First-principles data

* Ca3Zr2TaN6 in C2/m: r2SCAN unit cell volume (Z = 2) 307.2 Å³, volume per atom 12.80 Å³
* trigonal thallium silver zirconium chloride TlAgZrCl₆ in P3̄1c, trigonal: r2SCAN+rVV10 volume of the conventional unit cell 526.5 Å³, number of atoms in the cell 18, volume per atom 29.25 Å³
* monoclinic C₁₀H₁₉N₂O₄P in P2₁, monoclinic: r2SCAN+rVV10 unit-cell volume 632.2 Å³, number of atoms in the cell 72
* layered perovskite NaLaTiO₄: MACE-MPA-0 (machine-learned potential) unit cell volume 189.6 Å³, number of formula units Z 2
* monoclinic sodium gold fluoride NaAuF₂ in P2₁/m, monoclinic: HISS (remark: doubtful: it relaxed to a cell whose proportions differ from the given one's by over 8%) volume of the unit cell (Z = 2) 117.7 Å³, volume per atom 14.71 Å³
* tetragonal Ba-Sr-Ag-Sn compound BaSrAg₂Sn₁₂ in I4/mmm, tetragonal: r2SCAN volume of the conventional unit cell 965.2 Å³, number of formula units Z 2
* zinc-blende LiF in F-43m: r2SCAN+rVV10 cell volume 78.08 Å³, number of atoms in the cell 8
* orthorhombic Pd-In-Pb compound Pd₂InPb₃ in Fmm2, orthorhombic: PBEsol cell volume V 531.1 Å³, number of atoms in the cell 24
* monoclinic cesium potassium ruthenium chloride CsK₂RuCl₈ in P2/m, monoclinic: r2SCAN+rVV10 volume of the unit cell (12 atoms) 322.0 Å³, volume per atom 26.83 Å³
* tetragonal Ca-Au-Ga compound Ca₅Au₄Ga in P4/mmm, tetragonal: r2SCAN cell volume 237.2 Å³, number of atoms in the cell 10
* YZrB4 in P6/mmm: LAK unit-cell volume 67.90 Å³, number of formula units Z 1
* Ti2Ir2SiGe in P-6m2: PBEsol unit-cell volume (6 atoms) 86.58 Å³, volume per atom 14.43 Å³